DFT results

NbRb2CsTe4 (I-42m, no. 121) by r2SCAN+rVV10 -> me* 0.91 m0
WMnSrO6 (P312, no. 149) by r2SCAN+rVV10 -> me* 2.79 m0
Pt3Hf3Sb4 (I-43d, no. 220) by DFT-r2SCAN -> me* 0.52 m0
ZrSc2CaO6 (R-3, no. 148) by DFT-HSE06 -> me* 1.47 m0
γ-MgH2 by DFT-r2SCAN -> me* 0.53 m0
NaGeP (P3m1, no. 156) by DFT-r2SCAN -> me* 0.27 m0
W2BiAgO8 (C2/m, no. 12) by r2SCAN+rVV10 -> me* 1.89 m0
Cu4La4Cs2S9 (C2/m, no. 12) by r2SCAN+rVV10 -> me* 0.90 m0
CeP2S6 (P4_2/m, no. 84) by r2SCAN+rVV10 -> me* 47.00 m0
CuTlKBr4 (P2_1/m, no. 11) by r2SCAN+rVV10 -> me* 1.80 m0
NiPt2Zr3Ge3 (P3m1, no. 156), biaxial ε∥ = -0.5%, (11-20) plane by DFT-HSE06 (remark: doubtful) -> me* 0.92 m0
In2TiO3 (Pnma) by r2SCAN+U -> me* 0.54 m0